Calculated properties

Q: What does PBEsol+DMFT give for B19 PtV (+1.2% strain applied along the [100] axis)?
A: The electronic heat capacity coefficient γ is 6.828 mJ/(mol K²).

Task: estimate the PBEsol+DMFT result for orthorhombic Sn2Ti3Hf (No. 38).
Answer: electronic heat capacity coefficient γ 3.774 mJ/(mol K²)

Q: What does PBEsol+DMFT give for IrNiSn4 (P4/mmm)?
A: The electronic heat capacity coefficient γ is 5.352 mJ/(mol K²).

Task: estimate the PBEsol+DMFT result for a (100)-oriented surface of tetragonal IrFeCaP2 (No. 119) (film thickness 3.9 Å) (remark: doubtful: the cells may differ in a second way, such as a distortion that only some of them made, so their differences needn't come from the stated change).
Answer: electronic heat capacity coefficient γ 69.75 mJ/(mol K²)